DFT (r2SCAN) run on tetragonal PdEuGe3 (I4mm) finished: largest spin moment within a sphere = 6.82 μB